First-principles data

LaNiCuSn$_2$ (P4/nmm), 119Sn Mössbauer spectrum
functional: r2SCAN
mean isomer shift δ with respect to CaSnO$_3$ or SnO$_2$: 1.72 mm/s

YVNi2Sn2 (Pmn21), 119Sn Mössbauer spectrum
functional: r2SCAN
mean isomer shift δ with respect to CaSnO$_3$ or SnO$_2$: 1.61 mm/s

Ba$_2$Ga$_2$Sn$_3$ (C2/m), 119Sn Mössbauer spectrum
functional: r2SCAN
mean isomer shift δ with respect to CaSnO$_3$ or SnO$_2$: 2.24 mm/s

Sn4As3Se (C2/m), 119Sn Mössbauer spectrum
functional: r2SCAN+rVV10
mean isomer shift δ with respect to CaSnO$_3$ or SnO$_2$: 2.76 mm/s